Simulation summary

r²SCAN+rVV10 predicts that monoclinic TlBr2F (space group C2/m, no. 12) (remark: elastically unstable) has an elastic stiffness C44 of 0.5 GPa, an elastic stiffness C55 of 6.5 GPa, an elastic stiffness C66 of 3.1 GPa, an elastic stiffness C15 of 0.8 GPa, an elastic stiffness C25 of -1.9 GPa and an elastic stiffness C35 of 0.2 GPa.